## H-terminated diamond(100) covered by Ta2AlC
r2SCAN with HSE06 band edges results
remark: this method failed its lab check
Schottky barrier height for electrons: 4.94 eV
Schottky barrier height for holes: 0.36 eV

## ordered Mg0.2Hg0.8Te [I-4m2, #119]
GW (G0W0 from HSE06) results
computed smallest direct band-gap energy Eg,dir: 0.66 eV
quasiparticle weight at the valence band maximum: 0.74
quasiparticle renormalization factor Z at the CBM: 0.76

## ZnTaO3F [P-1, #2]
GW (G0W0 from r2SCAN) results
computed smallest direct band-gap energy Eg,dir: 7.01 eV
quasiparticle renormalization factor Z at the CBM: 0.81
bandgap calculated with spin–orbit coupling (SOC): 6.79 eV
computed smallest direct gap including spin–orbit coupling (SOC): 6.99 eV

## Zn4AsPI2 [I-4, #82]
r2SCAN+rVV10 results
3p-projected electron count per P site in the occupied bands: 4.7
band center ε_3p − E_VBM of occupied P states: -2.08 eV
5p-projected electron count per I site in the occupied bands: 5.6
band center ε_5p − E_VBM of occupied I states: -2.97 eV

## SrPb4Se5 [P4/mmm, #123]
r2SCAN+rVV10 results
compression modulus: 53 GPa

## K2FeMo2O8·2H2O [P-1, #2]
r2SCAN+U results
Mo-site Vzz: -0.95 ×10²¹ V/m²
asymmetry parameter of the electric field gradient at Mo: 0.85
Mo quadrupolar coupling magnitude: 0.505 MHz
position of the highest-frequency peak in the molybdenum NQR spectrum: 0.137 MHz

## BaCaZn2Sn2 [Imm2, #44], pressure: 1 GPa
PET-MAD-S 1.6 (machine-learned potential) results
volume: 28.0 A^3/atom

## PtPd2Mg [P4/mmm, #123]
r²SCAN results
C13: 145.9 GPa
C33: 208.7 GPa
C44: 81.30 GPa
νH: 0.351
longitudinal sound velocity vl (polycrystalline): 4.468 km s⁻¹
transverse acoustic velocity vT in polycrystalline form: 2.142 km s⁻¹